With PET-MAD-S 1.6 (machine-learned potential), we obtain for NbAl12 (Im-3) a cell volume V of 443.4 Å³ and a number of formula units Z of 2.
Calculations on cubic W3Ga (Pm-3n) with PET-OMAD-S (machine-learned potential) yield a cell volume V (Z = 2) of 121.3 Å³.
Calculations on orthorhombic Al3PAs2 (Imm2) with TPSS yield a cell volume V of 268.1 Å³ and a number of formula units Z of 2.
With r²SCAN, we obtain for cubic TiRh2Al (Fm-3m) a cell volume V of 224.4 Å³ and a number of atoms in the cell of 16.
With r²SCAN, we obtain for hexagonal Ga6IrTeSe (P-62c) a cell volume V (18 atoms) of 363.8 Å³ and a volume per atom of 20.21 Å³.
Calculations on monoclinic AgZn2AlSO3 (Cm) with r²SCAN+D4 yield a cell volume V (Z = 2) of 218.7 Å³.
Calculations on cubic Pd (Fd-3m) with SevenNet-0 (machine-learned potential) yield a cell volume V (24 atoms) of 379.4 Å³ and a volume per atom of 15.81 Å³.
With LDA, we obtain for B2 IrAl a cell volume V of 26.23 Å³, a number of formula units Z of 1 and a volume per atom of 13.11 Å³.
Calculations on orthorhombic Ta2GeSi3 (Amm2) with GGA-PBEsol yield a cell volume V of 177.2 Å³ and a number of formula units Z of 2.
With r²SCAN, we obtain for cubic OsAl (Pm-3m) a cell volume V (2 atoms) of 26.92 Å³.
With EAM (force field), we obtain for trigonal NiCu5 (P-3m1) a cell volume V of 70.01 Å³ and a number of atoms in the cell of 6.
With r²SCAN, we obtain for hexagonal Sc3Ni2Cu3 (P-62m) a cell volume V of 123.7 Å³ and a number of atoms in the cell of 8.